DFT results

r2SCAN run on Ni₄Cu₃Sn (Pmma, no. 51) finished: hyperbolic spectral bandwidth Δ(ħω) = 0.00 eV, average interband dielectric loss factor ε″ over the 800–2500 nm band = 42
r2SCAN run on Pt₁₅Zn₄Sb (P4/mmm, no. 123) finished: hyperbolic spectral bandwidth Δ(ħω) = 0.00 eV, average interband dielectric loss factor ε″ over the 800–2500 nm band = 46
r2SCAN run on ZrPtAg (I4mm, no. 107) finished: hyperbolic spectral bandwidth Δ(ħω) = 0.00 eV, average interband dielectric loss factor ε″ over the 800–2500 nm band = 9.3
r2SCAN run on MnNi₂Cu (P4/mmm, no. 123) finished: hyperbolic spectral bandwidth Δ(ħω) = 0.00 eV, average interband dielectric loss factor ε″ over the 800–2500 nm band = 23
r2SCAN run on LaScGa2Al2 (P-3m1) finished: hyperbolic spectral bandwidth Δ(ħω) = 0.00 eV, average interband dielectric loss factor ε″ over the 800–2500 nm band = 35
r2SCAN run on La₂Pd₅Ga (I4mm, no. 107) finished: hyperbolic spectral bandwidth Δ(ħω) = 0.00 eV, average interband dielectric loss factor ε″ over the 800–2500 nm band = 39
r2SCAN run on Hf₃TiIn (Cmcm, no. 63) finished: hyperbolic spectral bandwidth Δ(ħω) = 0.00 eV, average interband dielectric loss factor ε″ over the 800–2500 nm band = 45
r2SCAN run on ErPdZn (P-62m, no. 189) finished: hyperbolic spectral bandwidth Δ(ħω) = 0.00 eV, average interband dielectric loss factor ε″ over the 800–2500 nm band = 49
r2SCAN run on La2ZnAl3 (P63/mmc) finished: hyperbolic spectral bandwidth Δ(ħω) = 0.00 eV, average interband dielectric loss factor ε″ over the 800–2500 nm band = 47
r2SCAN run on ZrCu7Ga5 (Imm2) finished: hyperbolic spectral bandwidth Δ(ħω) = 0.00 eV, average interband dielectric loss factor ε″ over the 800–2500 nm band = 48
r2SCAN run on YPdAl4 (Cmcm) finished: hyperbolic spectral bandwidth Δ(ħω) = 0.00 eV, average interband dielectric loss factor ε″ over the 800–2500 nm band = 37
r2SCAN run on Sc2Mg2Rh (I4/mmm) finished: hyperbolic spectral bandwidth Δ(ħω) = 0.00 eV, average interband dielectric loss factor ε″ over the 800–2500 nm band = 36
r2SCAN run on Cu₁₅Zn₄Si (P4/mmm, no. 123) finished: hyperbolic spectral bandwidth Δ(ħω) = 0.00 eV, average interband dielectric loss factor ε″ over the 800–2500 nm band = 21
r2SCAN run on Ca₂MgIr₄Sn₃ (P-4m2, no. 115) finished: hyperbolic spectral bandwidth Δ(ħω) = 0.00 eV, average interband dielectric loss factor ε″ over the 800–2500 nm band = 35
r2SCAN run on La₂MgNi₄Sn₃ (P-4m2, no. 115) finished: hyperbolic spectral bandwidth Δ(ħω) = 0.00 eV, average interband dielectric loss factor ε″ over the 800–2500 nm band = 29
r2SCAN run on Au2InAl2 (P63/mmc) finished: hyperbolic spectral bandwidth Δ(ħω) = 0.00 eV, average interband dielectric loss factor ε″ over the 800–2500 nm band = 42
r2SCAN run on Hf₂Au₂In (P4₂/mnm, no. 136) finished: hyperbolic spectral bandwidth Δ(ħω) = 0.00 eV, average interband dielectric loss factor ε″ over the 800–2500 nm band = 37
r2SCAN run on HoRhIn₅ (P4/mmm, no. 123) finished: hyperbolic spectral bandwidth Δ(ħω) = 0.00 eV, average interband dielectric loss factor ε″ over the 800–2500 nm band = 29
r2SCAN run on PtAg₅Zn₆ (Immm, no. 71) finished: hyperbolic spectral bandwidth Δ(ħω) = 0.00 eV, average interband dielectric loss factor ε″ over the 800–2500 nm band = 29
r2SCAN run on YSc₂Se₃ (Immm, no. 71) finished: hyperbolic spectral bandwidth Δ(ħω) = 0.00 eV, average interband dielectric loss factor ε″ over the 800–2500 nm band = 17
r2SCAN run on CaPd₄Ga₂Al (R-3m, no. 166) finished: hyperbolic spectral bandwidth Δ(ħω) = 0.00 eV, average interband dielectric loss factor ε″ over the 800–2500 nm band = 23
r2SCAN run on Y₂Au₃In (Fmmm, no. 69) finished: hyperbolic spectral bandwidth Δ(ħω) = 0.00 eV, average interband dielectric loss factor ε″ over the 800–2500 nm band = 36
r2SCAN run on Ti2MoIr (P4/mmm) finished: hyperbolic spectral bandwidth Δ(ħω) = 0.00 eV, average interband dielectric loss factor ε″ over the 800–2500 nm band = 33
r2SCAN run on Sr₃Au₂Al₃ (Cmcm, no. 63) finished: hyperbolic spectral bandwidth Δ(ħω) = 0.00 eV, average interband dielectric loss factor ε″ over the 800–2500 nm band = 32
r2SCAN run on Ir₂In₃ (Immm, no. 71) finished: hyperbolic spectral bandwidth Δ(ħω) = 0.00 eV, average interband dielectric loss factor ε″ over the 800–2500 nm band = 32
r2SCAN run on ScMgAl (P6₃/mmc, no. 194) finished: hyperbolic spectral bandwidth Δ(ħω) = 0.00 eV, average interband dielectric loss factor ε″ over the 800–2500 nm band = 33
r2SCAN run on Zr₅TiPd₄ (P4/mmm, no. 123) finished: hyperbolic spectral bandwidth Δ(ħω) = 0.00 eV, average interband dielectric loss factor ε″ over the 800–2500 nm band = 54
r2SCAN+rVV10 run on TeSe (I4/mmm, no. 139) finished: hyperbolic spectral bandwidth Δ(ħω) = 0.78 eV, average interband dielectric loss factor ε″ over the 800–2500 nm band = 37
r2SCAN run on Ba2Ni5Si4 (C2/m) finished: hyperbolic spectral bandwidth Δ(ħω) = 0.00 eV, average interband dielectric loss factor ε″ over the 800–2500 nm band = 27
r2SCAN+rVV10 run on TlAg2TeBr8 (P2/m) finished: hyperbolic spectral bandwidth Δ(ħω) = 0.36 eV, average interband dielectric loss factor ε″ over the 800–2500 nm band = 1.9
r2SCAN run on SrPt2GaGe (P4/nmm) finished: hyperbolic spectral bandwidth Δ(ħω) = 0.00 eV, average interband dielectric loss factor ε″ over the 800–2500 nm band = 35
r2SCAN run on Sc₈CSe₄S₃ (R-3m, no. 166) finished: hyperbolic spectral bandwidth Δ(ħω) = 0.03 eV, average interband dielectric loss factor ε″ over the 800–2500 nm band = 20